Q: What does LDA give for Ir₄Sb₄TeS₃ in R3?
A: The cell volume V (hexagonal axes) is 675.1 Å³ and the number of formula units Z is 3.

Q: What does r2SCAN give for CaO₆ in I4₁/amd?
A: The cell volume V is 438.5 Å³, the number of formula units Z is 4 and the volume per atom is 15.66 Å³.

Q: What does LDA give for Li₂RuSb₂ in Cmcm?
A: The cell volume V (Z = 4) is 411.7 Å³.

Q: What does GFN1-xTB (tight binding) give for SnSi3C2Ge2 in Cm?
A: The cell volume V is 256.9 Å³ and the number of formula units Z is 2.

Task: estimate the PBEsol result for RbHPo in Amm2.
Answer: cell volume V 390.9 Å³ and number of atoms in the cell 12

Q: What does PBE give for Pb₃C₂Ge in P3m1?
A: The cell volume V (6 atoms) is 141.8 Å³.

Task: estimate the WC result for hexagonal close-packed V.
Answer: cell volume V 26.90 Å³ and number of atoms in the cell 2

Q: What does SevenNet-l3i5 (machine-learned potential) give for SnGe₂S₃ in P-3m1?
A: The cell volume V is 130.8 Å³ and the number of formula units Z is 1.

Q: What does PBE give for Cu₂PbO₂ in C2/c?
A: The cell volume V is 315.6 Å³ and the number of formula units Z is 4.

Task: estimate the revPBE result for GeHfO₄ in P6₃mc.
Answer: cell volume V 316.6 Å³ and number of formula units Z 2

Q: What does r²SCAN+rVV10 give for SnPbAs2 in R3m?
A: The cell volume V (hexagonal axes, Z = 3) is 299.7 Å³.

Task: estimate the BEEF-vdW result for CsLa₂Te₃ in R3m.
Answer: cell volume V (hexagonal axes) 743.2 Å³ and number of formula units Z 3

Q: What does r²SCAN+rVV10+SOC give for Be₃MgSeTe₃ in R3m?
A: The cell volume V (hexagonal axes, Z = 3) is 563.2 Å³.

Q: What does r²SCAN+rVV10 give for CoTe2 in P-3m1?
A: The cell volume V is 67.41 Å³, the number of formula units Z is 1 and the volume per atom is 22.47 Å³.

Task: estimate the PBEsol result for LiBS2 in I-42d.
Answer: cell volume V (Z = 4) 231.4 Å³

Task: estimate the r2SCAN result for LaMgTiN3 in C2/c.
Answer: cell volume V (Z = 4) 308.4 Å³